Simulation summary

- Zr2VS2Se4 (space group P3m1): r2SCAN+D3(BJ) crystallographic density D_x 4.945 g/cc, average nearest-neighbor distance 2.588 Å, cell length a 3.642 Å, c-axis lattice parameter 17.94 Å, average V-site bond length (6 nearest neighbors) 2.546 Å
- BaIn2O4 (space group Pnma), at a temperature of 600 K: r²SCAN frequency ω at which the normalized cumulative κ_L of 100 nm grains reaches 50% 75 cm^-1, frequency ω at which the normalized cumulative κ_L of 100 nm grains reaches 90% 167 cm^-1
- YPtGe2 (space group Cmcm): r²SCAN C44 34.4 GPa, C55 40.8 GPa, C66 46.7 GPa
- LaPTe (space group Pnma): r2SCAN+rVV10 nearest-neighbour spacing d(P–P) 2.47 Å, minimum La–P interatomic distance 3.01 Å, minimum La–Te interatomic distance 3.19 Å
- Ga2AlTe3 (space group C2/m): r²SCAN incompressibility 15 GPa
- CsGeTaS5 (space group P-1): HSE06+SOC 900 K intrinsic carrier concentration 7.9e+15 cm^-3
- Tl2BaPuCl8 (space group P2/m): r2SCAN+rVV10 energy above hull (E_hull) 57 meV/atom, crystal binding energy relative to isolated atoms 3.79 eV per atom, crystallographic density D_x 4.97 g/cc, formation energy E_f calculated with spin–orbit coupling (SOC) -2.005 eV per atom
- orthorhombic RuAl2 (001) on monoclinic BaO2H2 (10-1), fit 2: r2SCAN+rVV10 ideal work of separation 0.883 J/m^2, closest atomic contact across the interface 1.91 Å, potential step due to the interface dipole 2.75 eV
- rhombohedral barium titanate, Cr interstitial defect: r2SCAN with HSE06 band edges (remark: further charges may be stable) unpaired-electron count n_unp at a net charge of +6 0.00, unpaired-electron count n_unp at a net charge of +5 1, unpaired-electron count n_unp at a net charge of +4 2, unpaired-electron count n_unp at a net charge of +3 3, unpaired-electron count n_unp at a net charge of +2 4
- AgNi3O2F6 (space group P-3m1): r²SCAN mean atomic spin moment of nickel including its induced spin density 1 Bohr magnetons
- amorphous Al2HfO5, Ir-for-Al substitution: HSE (remark: this method missed its lab check; a learned potential made the glass) standard deviation over sites of the vertical charge transition level above the VBM, charge +2 to +1 0.30 eV, standard deviation over sites of the vertical charge transition level above the VBM, charge +1 to +2 0.36 eV, standard deviation over sites of the vertical charge transition level above the VBM, charge +1 to 0 0.25 eV, standard deviation over sites of the vertical charge transition level above the VBM, charge 0 to +1 0.20 eV, standard deviation over sites of the vertical charge transition level above the VBM, charge 0 to -1 0.78 eV, standard deviation over sites of the vertical charge transition level above the VBM, charge -1 to 0 0.17 eV
- La2FeCuN (space group P4/mmm): r²SCAN largest spin magnetic moment in an atom-centered sphere 2.14 Bohr magnetons
- RbAuTe2 (space group P4/mbm): r2SCAN+rVV10 shifted to the HSE06 gap calculated optical absorption onset relative to E_g 0.51 eV, E_onset (direct absorption, α = 10/μm) 1.90 eV, photovoltaic efficiency limit of a 0.5 μm film from direct optical transitions 18.3 %
- InGaAs2 (space group I-42d), interstitial Ga, in the growth that favours it most: r2SCAN+rVV10 with HSE06 band edges (remark: further charges may be stable) E_form (E_F at midgap) 2.21 eV
- RuIrNi3Al5 (space group P1): GGA-PBEsol volume 13.4 Å³ per atom
- monoclinic vanadium ditelluride (space group C2/m), (2 0 -1)-oriented surface, terminated by 2 Te over Te: r2SCAN+rVV10 E_cleav 28.8 meV/Å², direction-averaged surface stress (tensile positive) 0.3 N/m